Calculated properties

- trigonal C1 N1 Nb1 Ta1 [P3m1, no. 156]: PET-MAD-S 1.6 (machine-learned potential) cell volume 54.46 Å³, number of atoms in the cell 4
- tetragonal Bi1 Li2 Sn1 [P4/mmm, no. 123]: GGA-PBEsol cell volume (Z = 1) 87.40 Å³
- tetragonal Al1 In1 P3 Y1 [I4mm, no. 107]: PET-OMAD-S (machine-learned potential) cell volume 236.8 Å³, number of formula units Z 2
- monoclinic S1 Se1 Te5 Zn7 [Cm, no. 8]: WC cell volume 717.4 Å³, number of atoms in the cell 28